First-principles data

[PBEsol, harmonic] Rh₂CdH₂ (#139), element: H: lowest optical phonon at Γ (negative if imaginary) by PBEsol = -247 cm⁻¹, highest phonon at Γ without the LO shift by PBEsol = 915 cm⁻¹, lowest phonon among the waves that double the cell (negative if imaginary) by PBEsol = -275 cm⁻¹, most imaginary phonon (negative, or 0 if there is none) by PBEsol = -281 cm⁻¹, top of the phonon spectrum by PBEsol = 952 cm⁻¹
[PBEsol, harmonic] Li₄BaAl (#166), element: Ba: lowest optical phonon at Γ (negative if imaginary) by PBEsol = 29 cm⁻¹, highest phonon at Γ without the LO shift by PBEsol = 398 cm⁻¹, lowest phonon among the waves that double the cell (negative if imaginary) by PBEsol = 17 cm⁻¹, most imaginary phonon (negative, or 0 if there is none) by PBEsol = 0 cm⁻¹, top of the phonon spectrum by PBEsol = 407 cm⁻¹, mean phonon frequency by PBEsol = 220 cm⁻¹
[PBEsol, harmonic] Co₂H (#224), element: H: lowest optical phonon at Γ (negative if imaginary) by PBEsol = 109 cm⁻¹, highest phonon at Γ without the LO shift by PBEsol = 1531 cm⁻¹, lowest phonon among the waves that double the cell (negative if imaginary) by PBEsol = 78 cm⁻¹, most imaginary phonon (negative, or 0 if there is none) by PBEsol = 0 cm⁻¹, top of the phonon spectrum by PBEsol = 1560 cm⁻¹, mean phonon frequency by PBEsol = 617 cm⁻¹
[PBEsol, harmonic] Rb₂KTlCl₄ (#160): lowest optical phonon at Γ (negative if imaginary) by PBEsol = 40 cm⁻¹, highest phonon at Γ without the LO shift by PBEsol = 144 cm⁻¹, lowest phonon among the waves that double the cell (negative if imaginary) by PBEsol = 25 cm⁻¹, most imaginary phonon (negative, or 0 if there is none) by PBEsol = 0 cm⁻¹, top of the phonon spectrum by PBEsol = 180 cm⁻¹, mean phonon frequency by PBEsol = 90 cm⁻¹
[PBEsol, harmonic] ScAuSi (#187), element: Au: lowest optical phonon at Γ (negative if imaginary) by PBEsol = 88 cm⁻¹, highest phonon at Γ without the LO shift by PBEsol = 330 cm⁻¹, lowest phonon among the waves that double the cell (negative if imaginary) by PBEsol = 64 cm⁻¹, most imaginary phonon (negative, or 0 if there is none) by PBEsol = 0 cm⁻¹, top of the phonon spectrum by PBEsol = 381 cm⁻¹, mean phonon frequency by PBEsol = 196 cm⁻¹
[PBEsol, harmonic] MgAl2S4 (Pc): lowest optical phonon at Γ (negative if imaginary) by PBEsol = 85 cm⁻¹, highest phonon at Γ without the LO shift by PBEsol = 469 cm⁻¹, lowest phonon among the waves that double the cell (negative if imaginary) by PBEsol = 57 cm⁻¹, most imaginary phonon (negative, or 0 if there is none) by PBEsol = 0 cm⁻¹, top of the phonon spectrum by PBEsol = 505 cm⁻¹, mean phonon frequency by PBEsol = 268 cm⁻¹
[PBEsol, harmonic] IrSbAs (P21/c): lowest optical phonon at Γ (negative if imaginary) by PBEsol = 87 cm⁻¹, highest phonon at Γ without the LO shift by PBEsol = 294 cm⁻¹, lowest phonon among the waves that double the cell (negative if imaginary) by PBEsol = 55 cm⁻¹, most imaginary phonon (negative, or 0 if there is none) by PBEsol = 0 cm⁻¹, top of the phonon spectrum by PBEsol = 294 cm⁻¹, mean phonon frequency by PBEsol = 175 cm⁻¹
[PBEsol, harmonic] Ba₃La₂Al₂O₇(O₂)₂ (#139): lowest optical phonon at Γ (negative if imaginary) by PBEsol = 54 cm⁻¹, highest phonon at Γ without the LO shift by PBEsol = 916 cm⁻¹, lowest phonon among the waves that double the cell (negative if imaginary) by PBEsol = 23 cm⁻¹, most imaginary phonon (negative, or 0 if there is none) by PBEsol = 0 cm⁻¹, top of the phonon spectrum by PBEsol = 916 cm⁻¹, mean phonon frequency by PBEsol = 304 cm⁻¹